With r2SCAN, we obtain for LaCu2O4 in C2/c (at 600 K) a median free path ℓ of the phonons that carry heat of 31 nm, a median v_g of heat-carrying phonons of 2.9 km/s and a median relaxation time τ of the heat carriers of 9.3 ps. Calculations on the barium calcium gallium phosphide Ba2CaGa2P4 in C2/m (absolute temperature 300 K) with r2SCAN+rVV10 yield a median free path ℓ of the phonons that carry heat of 30 nm, a median v_g of heat-carrying phonons of 2.3 km/s and a median relaxation time τ of the heat carriers of 12 ps. With r2SCAN+rVV10, we obtain for AlBS3 in Cmc21 (absolute temperature 300 K) a median free path ℓ of the phonons that carry heat of 80 nm, a median v_g of heat-carrying phonons of 4.2 km/s and a median relaxation time τ of the heat carriers of 16 ps. With r2SCAN, we obtain for VP4 in C2/c (at 600 K) a median free path ℓ of the phonons that carry heat of 29 nm, a median v_g of heat-carrying phonons of 4.1 km/s and a median relaxation time τ of the heat carriers of 6.7 ps. With r2SCAN, we obtain for CuAlCr4S8 in F-43m (at 600 K) a median free path ℓ of the phonons that carry heat of 100 nm, a median v_g of heat-carrying phonons of 3.3 km/s and a median relaxation time τ of the heat carriers of 24 ps. With r2SCAN+rVV10, we obtain for the silver magnesium gallium telluride AgMgGaTe3 in Cm (absolute temperature 300 K) a median free path ℓ of the phonons that carry heat of 48 nm, a median v_g of heat-carrying phonons of 1.7 km/s and a median relaxation time τ of the heat carriers of 28 ps. Calculations on CuF3 (copper trifluoride) in R-3c (absolute temperature 600 K) with r2SCAN yield a median free path ℓ of the phonons that carry heat of 11 nm, a median v_g of heat-carrying phonons of 3.2 km/s and a median relaxation time τ of the heat carriers of 3.3 ps. Calculations on Ca2YSbO6 in R-3 (absolute temperature 300 K) with r2SCAN yield a median free path ℓ of the phonons that carry heat of 23 nm, a median v_g of heat-carrying phonons of 3.6 km/s and a median relaxation time τ of the heat carriers of 6.5 ps. With r2SCAN, we obtain for the lanthanum tantalum oxide La3TaO7 in P-1 (absolute temperature 300 K) a median free path ℓ of the phonons that carry heat of 28 nm, a median v_g of heat-carrying phonons of 2.7 km/s and a median relaxation time τ of the heat carriers of 10 ps. Calculations on the Cs-Ga compound CsGa3 in I-4m2 (absolute temperature 300 K) with r2SCAN yield a median free path ℓ of the phonons that carry heat of 29 nm, a median v_g of heat-carrying phonons of 2.0 km/s and a median relaxation time τ of the heat carriers of 13 ps. With r2SCAN, we obtain for the calcium bismuth oxide CaBi2O6 in P-31m (absolute temperature 600 K) a median free path ℓ of the phonons that carry heat of 16 nm, a median v_g of heat-carrying phonons of 2.3 km/s and a median relaxation time τ of the heat carriers of 5.9 ps. With r2SCAN+U, we obtain for CoSn(BO3)2 in R-3 (at 600 K) a median free path ℓ of the phonons that carry heat of 24 nm, a median v_g of heat-carrying phonons of 3.7 km/s and a median relaxation time τ of the heat carriers of 5.6 ps. With r2SCAN+rVV10, we obtain for Sr3Ca3As4P2 in P-62m (absolute temperature 300 K) a median free path ℓ of the phonons that carry heat of 38 nm, a median v_g of heat-carrying phonons of 2.7 km/s and a median relaxation time τ of the heat carriers of 13 ps. With r2SCAN+U, we obtain for MgCoCr4O8 in F-43m (at 600 K) a median free path ℓ of the phonons that carry heat of 100 nm, a median v_g of heat-carrying phonons of 4.1 km/s and a median relaxation time τ of the heat carriers of 19 ps. Calculations on AgBSe2 in P-1 (absolute temperature 300 K) with r2SCAN+rVV10 yield a median free path ℓ of the phonons that carry heat of 18 nm, a median v_g of heat-carrying phonons of 1.4 km/s and a median relaxation time τ of the heat carriers of 11 ps. With r2SCAN+U, we obtain for the indium tungsten oxide InWO4 in Cmmm (absolute temperature 600 K) a median free path ℓ of the phonons that carry heat of 21 nm, a median v_g of heat-carrying phonons of 3.2 km/s and a median relaxation time τ of the heat carriers of 5.8 ps. Calculations on Er2(SeO3)3 (erbium(III) selenite) in P-1 (absolute temperature 600 K) with r2SCAN yield a median free path ℓ of the phonons that carry heat of 11 nm, a median v_g of heat-carrying phonons of 2.3 km/s and a median relaxation time τ of the heat carriers of 4.2 ps. Calculations on LaY3Se6 in P21/m (at 600 K) with r2SCAN+rVV10 yield a median free path ℓ of the phonons that carry heat of 10 nm, a median v_g of heat-carrying phonons of 2.1 km/s and a median relaxation time τ of the heat carriers of 5.1 ps. Calculations on Mg2VO3 in Immm (at 600 K) with r2SCAN+U yield a median free path ℓ of the phonons that carry heat of 21 nm, a median v_g of heat-carrying phonons of 5.0 km/s and a median relaxation time τ of the heat carriers of 4.1 ps. With r2SCAN+rVV10, we obtain for orthorhombic silicon monophosphide in Cmc21 (absolute temperature 300 K) a median free path ℓ of the phonons that carry heat of 210 nm, a median v_g of heat-carrying phonons of 3.6 km/s and a median relaxation time τ of the heat carriers of 40 ps. With r2SCAN, we obtain for the palladium gold oxide PdAu2O4 in P4/ncc (absolute temperature 600 K) a median free path ℓ of the phonons that carry heat of 25 nm, a median v_g of heat-carrying phonons of 2.4 km/s and a median relaxation time τ of the heat carriers of 11 ps. Calculations on half-Heusler ZrNiGe (absolute temperature 300 K) with r2SCAN yield a median free path ℓ of the phonons that carry heat of 46 nm, a median v_g of heat-carrying phonons of 3.1 km/s and a median relaxation time τ of the heat carriers of 13 ps. Calculations on the manganese scandium tin oxide MnSc2SnO6 in R3 (absolute temperature 600 K) with r2SCAN+U yield a median free path ℓ of the phonons that carry heat of 31 nm, a median v_g of heat-carrying phonons of 3.6 km/s and a median relaxation time τ of the heat carriers of 6.4 ps. With r2SCAN, we obtain for Ca2PF in Pmmn (absolute temperature 600 K) a median free path ℓ of the phonons that carry heat of 7.6 nm, a median v_g of heat-carrying phonons of 3.2 km/s and a median relaxation time τ of the heat carriers of 2.1 ps. With r2SCAN+rVV10, we obtain for Ag2Al2Te3S in C2 (at 300 K) a median free path ℓ of the phonons that carry heat of 22 nm, a median v_g of heat-carrying phonons of 1.5 km/s and a median relaxation time τ of the heat carriers of 15 ps. With r2SCAN, we obtain for PdP2 (palladium diphosphide) in C2/c (absolute temperature 300 K) a median free path ℓ of the phonons that carry heat of 200 nm, a median v_g of heat-carrying phonons of 3.1 km/s and a median relaxation time τ of the heat carriers of 64 ps. Calculations on Mg2GaPN4 in Pmn21 (absolute temperature 600 K) with r2SCAN yield a median free path ℓ of the phonons that carry heat of 80 nm, a median v_g of heat-carrying phonons of 4.7 km/s and a median relaxation time τ of the heat carriers of 15 ps. Calculations on NbO2 (niobium(IV) oxide) in P-1 (absolute temperature 300 K) with r2SCAN yield a median free path ℓ of the phonons that carry heat of 32 nm, a median v_g of heat-carrying phonons of 3.3 km/s and a median relaxation time τ of the heat carriers of 8.1 ps. With r2SCAN, we obtain for half-Heusler ScRhTe (absolute temperature 300 K) a median free path ℓ of the phonons that carry heat of 47 nm, a median v_g of heat-carrying phonons of 2.5 km/s and a median relaxation time τ of the heat carriers of 17 ps. With r2SCAN, we obtain for LiEuPS4 in I41/acd (absolute temperature 300 K) a median free path ℓ of the phonons that carry heat of 59 nm, a median v_g of heat-carrying phonons of 2.0 km/s and a median relaxation time τ of the heat carriers of 20 ps. With r2SCAN, we obtain for orthorhombic-I ZrO2 in Pbca (at 600 K) a median free path ℓ of the phonons that carry heat of 17 nm, a median v_g of heat-carrying phonons of 3.8 km/s and a median relaxation time τ of the heat carriers of 4.2 ps. Calculations on the neodymium copper oxide Nd4Cu2O7 in C2/m (absolute temperature 300 K) with r2SCAN yield a median free path ℓ of the phonons that carry heat of 5.3 nm, a median v_g of heat-carrying phonons of 2.7 km/s and a median relaxation time τ of the heat carriers of 2.6 ps.